With r²SCAN, we obtain for KLuFeS3 in Cm, monoclinic an effective density of states for holes at T = 300 K of 2e+20 per cm³, a valence-band separation Ev1 − Ev2 within the VBM spin channel of 0.21 eV and a magnitude of the VBM offset between spin channels of 0.11 eV. With r2SCAN+U, we obtain for RbKMnO4 in Pnma, orthorhombic an effective density of states for holes at T = 300 K of 2.3e+20 per cm³, a valence-band separation Ev1 − Ev2 within the VBM spin channel of 0.00 eV and a magnitude of the VBM offset between spin channels of 1.54 eV. With r²SCAN, we obtain for NaYbP2O7 in P21/c, monoclinic an effective density of states for holes at T = 300 K of 1.5e+21 per cm³, a valence-band separation Ev1 − Ev2 within the VBM spin channel of 0.00 eV and a magnitude of the VBM offset between spin channels of 0.37 eV. Calculations on TlCdMoF7 in Cmcm, orthorhombic with r2SCAN+U yield an effective density of states for holes at T = 300 K of 6.4e+20 per cm³, a valence-band separation Ev1 − Ev2 within the VBM spin channel of 0.00 eV and a magnitude of the VBM offset between spin channels of 1.58 eV. With r2SCAN+U, we obtain for SrCo(SeO4)2 in R-3, rhombohedral an effective density of states for holes at T = 300 K of 7e+20 per cm³, a valence-band separation Ev1 − Ev2 within the VBM spin channel of 0.09 eV and a magnitude of the VBM offset between spin channels of 0.32 eV. Calculations on SrLaTiO4 in Aem2 with r2SCAN+U yield an effective density of states for holes at T = 300 K of 5.9e+20 per cm³ and a valence-band separation Ev1 − Ev2 within the VBM spin channel of 0.00 eV. With r2SCAN+rVV10, we obtain for Cs2LiAmCl6 in Fm-3m, cubic an effective density of states for holes at T = 300 K of 6.8e+20 per cm³, a valence-band separation Ev1 − Ev2 within the VBM spin channel of 0.00 eV and a magnitude of the VBM offset between spin channels of 1.52 eV. Calculations on AgMnF6 in P-1, triclinic with r2SCAN+U yield an effective density of states for holes at T = 300 K of 4.5e+20 per cm³, a valence-band separation Ev1 − Ev2 within the VBM spin channel of 0.63 eV and a magnitude of the VBM offset between spin channels of 0.34 eV. Calculations on BaAgF4 in C2/c with r²SCAN yield an effective density of states for holes at T = 300 K of 2.1e+20 per cm³, a valence-band separation Ev1 − Ev2 within the VBM spin channel of 0.05 eV and a magnitude of the VBM offset between spin channels of 0.83 eV. With r²SCAN, we obtain for Th2Np2N7 in Fd-3m, cubic an effective density of states for holes at T = 300 K of 9.9e+19 per cm³, a valence-band separation Ev1 − Ev2 within the VBM spin channel of 0.00 eV and a magnitude of the VBM offset between spin channels of 0.05 eV. Calculations on Sm6RuO12 in R-3, rhombohedral with r²SCAN yield an effective density of states for holes at T = 300 K of 2.9e+20 per cm³, a valence-band separation Ev1 − Ev2 within the VBM spin channel of 0.03 eV and a magnitude of the VBM offset between spin channels of 0.26 eV. With r2SCAN+U, we obtain for Mn2Si4O11 in P-1, triclinic an effective density of states for holes at T = 300 K of 4.7e+20 per cm³, a valence-band separation Ev1 − Ev2 within the VBM spin channel of 0.00 eV and a magnitude of the VBM offset between spin channels of 0.15 eV. With r²SCAN, we obtain for Li2PuF6 in P-31m, trigonal an effective density of states for holes at T = 300 K of 7.5e+20 per cm³, a valence-band separation Ev1 − Ev2 within the VBM spin channel of 0.21 eV and a magnitude of the VBM offset between spin channels of 2.40 eV. With r2SCAN+rVV10, we obtain for C22H20CuN4O6 in P-1, triclinic an effective density of states for holes at T = 300 K of 7.3e+20 per cm³, a valence-band separation Ev1 − Ev2 within the VBM spin channel of 0.81 eV and a magnitude of the VBM offset between spin channels of 0.71 eV. With r2SCAN+rVV10, we obtain for Na2BaPuBr8 in P2/m an effective density of states for holes at T = 300 K of 1.6e+20 per cm³, a valence-band separation Ev1 − Ev2 within the VBM spin channel of 0.52 eV and a magnitude of the VBM offset between spin channels of 0.01 eV. With r2SCAN+U, we obtain for Rb2UBr4Cl2 in C2/m, monoclinic an effective density of states for holes at T = 300 K of 1.3e+20 per cm³, a valence-band separation Ev1 − Ev2 within the VBM spin channel of 0.07 eV and a magnitude of the VBM offset between spin channels of 0.95 eV.